P42/mnm MgF2(100) on I41/amd Mo2N(001) was studied in r2SCAN+rVV10 (remark: an idealized interface; this method failed its lab check), where its inverse interface capacitance 1/Ci (ions frozen) equals 0.5 m²/F and its clamped-ion equivalent oxide thickness change ΔEOT equals 0.2 Å. Within HSE06 with spin-orbit coupling, HfSnN2 in R-3m is found to have a difference between the direct and fundamental band gaps (HSE06+SOC) of 1.02 eV and a SOC-induced band gap narrowing (HSE06) of 0.03 eV. Se vacancy in Sb16Se21S3 in P-1 (site 2i at 0.39 0.7 0.71) was studied in DD-RSH-CAM (remark: further charges may be stable), where its (2+/0) charge transition level above the VBM equals 0.89 eV and its (2+/0) charge transition level below the CBM equals 0.54 eV. AuGeHf4N2 in P-6m2, #187 was studied in r2SCAN, where its average DOS within approximately ±0.2 eV of the Fermi level equals 0.336 states/eV per atom.